First-principles data

Crystal	Symmetry	System	Method	Remark	Result
AlCrF6	R-3	at 300 K	r2SCAN+U	-	κ_L,a 13 W/m·K; lattice thermal conductivity along the b axis 13 W/m·K; lattice thermal conductivity along the c axis 20 W/m·K
TaMgLaSrO6	Pc, #7	at 600 kelvin	r2SCAN	-	lattice heat conductivity 2.1 W/m·K; lattice thermal conductivity κ_pure of isotopically pure material 2.1 W/m·K; lattice contribution to the thermal conductivity with 100 nm grains 1.7 W/m·K; lattice heat diffusivity 0.68 mm²/s; C_V per unit volume 3.06 MJ/(m³ K); heat-capacity-weighted anharmonic phonon linewidth as a percentage of frequency 6.2
PtK2S2	Immm, #71	at 600 kelvin	r2SCAN	-	κ_L,a 3.6 W/m·K; lattice thermal conductivity along the b axis 0.86 W/m·K; lattice thermal conductivity along the c axis 0.89 W/m·K
V2S3	P-1	at 300 K	r2SCAN	-	κ_L,a 0.93 W/m·K; lattice thermal conductivity along the b axis 1.0 W/m·K; lattice thermal conductivity along the c axis 1.1 W/m·K
ScYBa2S5	Cmc21, #36	at 300 kelvin	r2SCAN+rVV10	-	κ_L,a 3.2 W/m·K; lattice thermal conductivity along the b axis 2.0 W/m·K; lattice thermal conductivity along the c axis 1.5 W/m·K
MgAs2O4	P42/mbc, #135	at 600 kelvin	r2SCAN	-	lattice heat conductivity 3.4 W/m·K; lattice thermal conductivity κ_pure of isotopically pure material 3.5 W/m·K; lattice contribution to the thermal conductivity with 100 nm grains 2.8 W/m·K; lattice heat diffusivity 1.3 mm²/s; C_V per unit volume 2.73 MJ/(m³ K); heat-capacity-weighted anharmonic phonon linewidth as a percentage of frequency 3.8
HoAsSe	Pnma	at 600 K	r2SCAN	metallic, and in good metals electrons carry most of the heat; the lattice part leaves out scattering by electrons, so may be too high	κ_L,a 1.3 W/m·K; lattice thermal conductivity along the b axis 3.7 W/m·K; lattice thermal conductivity along the c axis 3.2 W/m·K
CuBiSrOSe2	P21/m, #11	at 300 kelvin	r2SCAN	-	lattice heat conductivity 1.0 W/m·K; lattice thermal conductivity κ_pure of isotopically pure material 1.0 W/m·K; lattice contribution to the thermal conductivity with 100 nm grains 0.84 W/m·K; lattice heat diffusivity 0.57 mm²/s; C_V per unit volume 1.77 MJ/(m³ K); heat-capacity-weighted anharmonic phonon linewidth as a percentage of frequency 7.1
Ga3SmK3B12S12I	P6322, #182	at 300 kelvin	r2SCAN	-	lattice heat conductivity 0.47 W/m·K; lattice thermal conductivity κ_pure of isotopically pure material 0.47 W/m·K; lattice contribution to the thermal conductivity with 100 nm grains 0.45 W/m·K; lattice heat diffusivity 0.33 mm²/s; C_V per unit volume 1.41 MJ/(m³ K); heat-capacity-weighted anharmonic phonon linewidth as a percentage of frequency 4.9
pyrochlore-type indium disilicate	-	at 600 kelvin	r2SCAN	-	lattice heat conductivity 2.6 W/m·K; lattice thermal conductivity κ_pure of isotopically pure material 2.7 W/m·K; lattice contribution to the thermal conductivity with 100 nm grains 2.5 W/m·K; lattice heat diffusivity 0.68 mm²/s; C_V per unit volume 3.87 MJ/(m³ K); heat-capacity-weighted anharmonic phonon linewidth as a percentage of frequency 7.8
BeLiN	P21/c, #14	at 300 kelvin	r2SCAN	-	lattice heat conductivity 17 W/m·K; lattice thermal conductivity κ_pure of isotopically pure material 18 W/m·K; lattice contribution to the thermal conductivity with 100 nm grains 12 W/m·K; lattice heat diffusivity 5.8 mm²/s; C_V per unit volume 2.93 MJ/(m³ K); heat-capacity-weighted anharmonic phonon linewidth as a percentage of frequency 0.98
GaCd2AgO4	I-42m, #121	at 300 kelvin	r2SCAN	-	κ_L,a 1.3 W/m·K; lattice thermal conductivity along the b axis 1.3 W/m·K; lattice thermal conductivity along the c axis 1.1 W/m·K
SrPtB2O6	R-3, #148	at 600 kelvin	r2SCAN	-	κ_L,a 6.0 W/m·K; lattice thermal conductivity along the b axis 6.0 W/m·K; lattice thermal conductivity along the c axis 2.7 W/m·K
Hf3Gd4O12	P-1, #2	at 300 kelvin	r2SCAN	-	lattice heat conductivity 6.8 W/m·K; lattice thermal conductivity κ_pure of isotopically pure material 6.8 W/m·K; lattice contribution to the thermal conductivity with 100 nm grains 4.1 W/m·K; lattice heat diffusivity 2.8 mm²/s; C_V per unit volume 2.44 MJ/(m³ K); heat-capacity-weighted anharmonic phonon linewidth as a percentage of frequency 1.9
Y15LuO24	C2, #5	at 600 kelvin	r2SCAN	-	κ_L,a 5.2 W/m·K; lattice thermal conductivity along the b axis 5.4 W/m·K; lattice thermal conductivity along the c axis 5.4 W/m·K
Cr2VSe4	C2/m	at 600 K	r2SCAN	-	lattice heat conductivity 4.2 W/m·K; lattice thermal conductivity κ_pure of isotopically pure material 4.2 W/m·K; lattice contribution to the thermal conductivity with 100 nm grains 3.2 W/m·K; lattice heat diffusivity 2.0 mm²/s; C_V per unit volume 2.08 MJ/(m³ K); heat-capacity-weighted anharmonic phonon linewidth as a percentage of frequency 1.7